Simulation summary

C$_{17}$H$_{12}$FN$_{3}$OS$_{2}$ (space group P$\bar{1}$) was studied in r2SCAN meta-GGA, where its r2SCAN gap without the coupling equals 2.98 eV.
Ga$_{5}$Ir$_{2}$Sc$_{5}$ (space group Immm) was studied in r2SCAN meta-GGA, where its density equals 7.35 g/cm³, its energy above competing phases equals 37 meV/atom, its cohesive energy equals 4.85 eV/atom and its states at Fermi level equals 0.61 per eV per atom.
Within r2SCAN meta-GGA, RhMg$_{3}$Y (space group Cmcm) is found to have a volume of 26 Å³ per atom.
Within r2SCAN meta-GGA, Zr4Co7Si6 (space group Im-3m) is found to have a log moment slope with log volume of 4.44 and a hydrostatic bulk modulus of 189 GPa.
ordered YGa$_{1.5}$Al$_{1.5}$ (space group R$\bar{3}$m) was studied in r2SCAN+rVV10 (remark: doubtful: it includes the strain energy of another functional's geometry), where its formation energy equals -0.5 eV per atom.
Within r2SCAN+rVV10 with HSE06 band edges, the Nb(100)/CaO(100) interface (remark: this method failed a lab check: a barrier's change between two metals on one substrate) is found to have an electron barrier of 0.733 eV and a hole barrier of 4.58 eV.
Within RPBE, the (0001) surface of Ni2SbTe2 (space group P63/mmc) (slab: large) is found to have an adsorption energy of COOH by RPBE of 0.71 eV, an adsorption energy of HCOO by RPBE of 0.64 eV and an adsorption energy of COOH less that of HCOO by RPBE of 0.07 eV.
AlSc$_{3}$C$_{4}$ (space group Immm) was studied in r2SCAN meta-GGA, where its elastic constant (C11) equals 294 GPa, its elastic constant (C12) equals 78.6 GPa, its elastic constant (C13) equals 83.8 GPa, its elastic constant (C22) equals 460 GPa, its elastic constant (C23) equals 52.5 GPa and its elastic constant (C33) equals 383 GPa.
Within r2SCAN+rVV10 with HSE06 band edges, an arsenic vacancy defect in AlCdAsSe (space group R3m) (remark: further charges may be stable) is found to have a transition level above valence band (-1/-2) of 1.75 eV and a transition level below conduction band (-1/-2) of 0.26 eV.
In$_{2}$Cd$_{3}$S$_{6}$ (space group R3) was studied in r2SCAN+rVV10, where its electrons per atom (filled shells, Cd 4d) equals 10, its band centre from the valence band top (filled shells, Cd 4d) equals -7.54 eV, its electrons per atom (filled shells, In 5s) equals 0.9, its band centre from the valence band top (filled shells, In 5s) equals -6.34 eV, its electrons per atom (filled shells, In 5p) equals 1.5 and its electrons per atom (filled shells, S 3p) equals 4.9.
Within r2SCAN+U, Ba3CrHf2O9 (space group C2/m) is found to have a rms displacement at 298 K (Ba, a) of 0.072 Å, a rms displacement at 298 K (Ba, b) of 0.072 Å, a rms displacement at 298 K (Ba, c) of 0.073 Å, a rms displacement at 298 K (Cr, a) of 0.055 Å, a rms displacement at 298 K (Cr, b) of 0.057 Å and a rms displacement at 298 K (Cr, c) of 0.057 Å.
AuCaSrBa$_{2}$ (space group P4/mmm) was studied in r2SCAN meta-GGA, where its states at Fermi level with spin-orbit coupling equals 0.75 per eV per atom.